monoclinic PdHfF8(100) slab [C2/c]; r2SCAN+rVV10; surface semilocal IP 10.16 eV; surface electron affinity (semilocal DFT) 8.12 eV